Simulation summary

crystal  space group  method  result
AgCoZr2  P4/mmm, #123  r2SCAN + spin-orbit coupling  Zr orbital magnetic moment (spin quantization axis along c) -0.001 μB; Co orbital magnetic moment (spin quantization axis along c) 0.056 μB; m_orb(Co) for M ∥ b 0.053 μB
CrPPd4Pt  P4/mmm, #123  r2SCAN + spin-orbit coupling  Cr orbital magnetic moment (spin quantization axis along c) 0.056 μB; Pt orbital magnetic moment (spin quantization axis along c) -0.079 μB; P orbital magnetic moment (spin quantization axis along c) 0.000 μB; orbital magnetic moment of platinum with spins along the a axis -0.047 μB; orbital magnetic moment of phosphorus with spins along the a axis 0.002 μB
CrRh6Cu  P4/mmm  r2SCAN + spin-orbit coupling  Cu orbital magnetic moment (spin quantization axis along c) 0.007 μB; orbital magnetic moment of copper with spins along the a axis 0.005 μB
Cl4LiNi  P-1, #2  r2SCAN + spin-orbit coupling  nickel orbital moment m_orb for the [1 −0.17 0.40] spin direction 0.025 μB; nickel orbital moment m_orb for the [1 0.30 −0.72] spin direction 0.058 μB